Computed values

L10 VIr by HISS+SOC → unit cell volume 26.65 Å³, number of atoms in the cell 2, volume per atom 13.32 Å³
KCuH2 (No. 140) by r2SCAN+rVV10 → unit cell volume 241.0 Å³, number of atoms in the cell 16
TiAu2Zn (No. 225) by r2SCAN-L → cell volume (16 atoms) 263.9 Å³, volume per atom 16.50 Å³
Ir2PdLi3 (Cmmm) by MS0 → unit cell volume (12 atoms) 143.8 Å³, volume per atom 11.98 Å³
HgZn5S6 (No. 156) by PET-MAD-S 1.6+D3(BJ) (machine-learned potential) → unit-cell volume 242.8 Å³, number of atoms in the cell 12
PbSb2O6-type strontium metaantimonate by HSE06 hybrid DFT → conventional cell volume 130.6 Å³, number of atoms in the cell 9
TaMoCoPt (No. 47) by DFT (PBEsol) → conventional cell volume 57.08 Å³, number of formula units Z 1
Ti3SnO8 (No. 3) by r2SCAN meta-GGA → volume of the conventional unit cell 127.8 Å³, number of atoms in the cell 12
NaNCO (No. 160) by DFT-LDA → conventional cell volume (hexagonal axes) 154.7 Å³, number of formula units Z 3, volume per atom 12.90 Å³
LiNiO6I (No. 149) by SevenNet-l3i5 (machine-learned potential) → unit cell volume (Z = 1) 104.0 Å³
PtGaSi (No. 129) by DFT (PBEsol) → cell volume V 99.47 Å³, number of atoms in the cell 6
o-hafnium oxide (No. 29) by optB86b-vdW → conventional cell volume (Z = 4) 132.5 Å³, volume per atom 11.05 Å³
CaMgF4 (No. 123) by AM05 → volume of the unit cell 70.62 Å³, number of formula units Z 1
Nb4GeSn3 (No. 215) by TM → volume of the unit cell 230.0 Å³, number of atoms in the cell 8
Ti2TaNi3Ge3 (Amm2) by PET-OMat-S (machine-learned potential) → unit cell volume (18 atoms) 254.2 Å³
Mg4HfSn4GeF30 (No. 1) by r2SCAN meta-GGA → cell volume 558.0 Å³, number of formula units Z 1
CrB2O4F2 (No. 8) by r2SCAN+rVV10 → unit-cell volume 151.6 Å³, number of formula units Z 2
Sc4Ag2MgCu (No. 38) by PET-OMat-S (machine-learned potential) → cell volume (16 atoms) 321.6 Å³, volume per atom 20.10 Å³
HfRh6Ga (No. 123) by r2SCAN meta-GGA → volume of the unit cell (8 atoms) 115.5 Å³
Zr2VAs2 (I4/mmm) by r2SCAN+rVV10 → unit cell volume 358.4 Å³, number of formula units Z 4
alpha′-Ag3In (Pm-3m) by DFT (PBE) → conventional cell volume (Z = 1) 76.03 Å³
Co5As (No. 65) by DFT (PBEsol) → unit cell volume (12 atoms) 128.8 Å³, volume per atom 10.74 Å³
B2 CoGa by SevenNet-0 (machine-learned potential) → cell volume V 23.93 Å³, number of atoms in the cell 2
FeCo2Ga3 (No. 123) by PET-OMat-S (machine-learned potential) → cell volume 71.99 Å³, number of formula units Z 1, volume per atom 12.00 Å³
Ti2AlC MAX phase (No. 194) by HSEsol → unit cell volume (Z = 2) 107.8 Å³
Sr2IrH5 (No. 107) by DFT (PBEsol) → cell volume V (Z = 2) 215.8 Å³
NbAu (No. 67) by r2SCAN meta-GGA → conventional cell volume (Z = 4) 141.3 Å³
La6FeRuBi2 (R3m) by PET-OMat-S (machine-learned potential) → volume of the unit cell (hexagonal axes, Z = 3) 939.9 Å³
TlAg2PtCl8 (No. 2) by r2SCAN+rVV10 → unit cell volume (12 atoms) 292.8 Å³
VMoB2 (Pm) by r2SCAN meta-GGA → cell volume 38.71 Å³, number of atoms in the cell 4, volume per atom 9.678 Å³
Sc4Hf2AlInC2 (No. 139) by r2SCAN meta-GGA → cell volume V (20 atoms) 363.4 Å³, volume per atom 18.17 Å³
LaCu2Ge2 (No. 139) by r2SCAN meta-GGA → cell volume V 180.7 Å³, number of formula units Z 2, volume per atom 18.07 Å³